First-principles data

crystal	space group	method	result
orthorhombic Ba3Ge4	Immm, #71	PET-OMAD-S (machine-learned potential)	unit cell volume 415.5 Å³; number of atoms in the cell 14
monoclinic ordered Sc0.5In0.5N	C2/m, #12	MACE-MPA-0 (machine-learned potential)	unit cell volume (24 atoms) 292.5 Å³
C15 Al2Sc	Fd-3m, #227	BEEF-vdW	unit cell volume (24 atoms) 433.0 Å³; volume per atom 18.04 Å³
trigonal SnAlO3	P-31m, #162	DFT (r2SCAN)	unit cell volume (10 atoms) 138.1 Å³; volume per atom 13.81 Å³
orthorhombic DyCN2F	Cmcm, #63	DFT (r2SCAN)	unit cell volume (Z = 4) 233.6 Å³
NaCl-type BiY	-	PET-OMat-S (machine-learned potential)	unit cell volume (8 atoms) 254.9 Å³; volume per atom 31.86 Å³
monoclinic Sc5SbTe5	Cm, #8	rev-vdW-DF2	unit cell volume 588.3 Å³; number of atoms in the cell 22; volume per atom 26.74 Å³
orthorhombic Ba5B3O9CN	C2221, #20	DFT (r2SCAN)	unit cell volume 1238 Å³; number of atoms in the cell 76
scheelite NbYO4	-	DFT (PBE)	unit cell volume (24 atoms) 304.1 Å³
Ti3Hf	P63/mmc	MS-PBEl	unit cell volume 148.3 Å³; number of formula units Z 2
monoclinic Pb2O3	P21/c, #14	vdW-DF2	unit cell volume (20 atoms) 347.4 Å³
monoclinic BiSbSe3	P21/m, #11	PET-OMAD-S (machine-learned potential)	unit cell volume (Z = 2) 290.9 Å³
Ag2PbO2	C2/c	r2SCAN+rVV10	unit cell volume 341.1 Å³; number of atoms in the cell 20
Nb2RhCo	P4/mmm	r2SCAN+rVV10	unit cell volume 58.47 Å³; number of atoms in the cell 4; volume per atom 14.62 Å³
cubic Hf4CN3	Pm-3m, #221	DFT (r2SCAN)	unit cell volume 94.44 Å³; number of atoms in the cell 8
orthorhombic Sn3MgCs2Se8	P212121, #19	revPBE+D3	unit cell volume 1818 Å³; number of atoms in the cell 56; volume per atom 32.47 Å³
KTiSbO5	Cc	DFT (r2SCAN)	unit cell volume 459.5 Å³; number of atoms in the cell 32
rhombohedral TiF3	R-3c	HSE06+D3	unit cell volume (hexagonal axes, Z = 6) 325.4 Å³
orthorhombic MgCa3O4	Cmmm, #65	DFT (PBEsol)	unit cell volume (Z = 2) 200.9 Å³
orthorhombic Hg3ZnSSe2Te	Pmm2, #25	Stillinger-Weber (force field)	unit cell volume 216.1 Å³; number of formula units Z 1
trigonal GaTcTi	P-3m1, #164	DFT (r2SCAN)	unit cell volume (Z = 2) 88.68 Å³; volume per atom 14.78 Å³
tetragonal Zr2La2O5S2	I4/mmm, #139	DFT (r2SCAN)	unit cell volume 396.0 Å³; number of atoms in the cell 22; volume per atom 18.00 Å³
rock-salt LiCl	Fm-3m	DFT (PBE)	unit cell volume (8 atoms) 136.6 Å³
orthorhombic SiOTe	Cmc21, #36	r2SCAN+rVV10	unit cell volume (12 atoms) 288.4 Å³